Calculated properties

Calculations on Au1 Cu1 Lu10 (space group I4/mmm) with GGA-PBEsol yield a unit cell volume of 601.5 Å³, a number of formula units Z of 2 and a volume per atom of 25.06 Å³.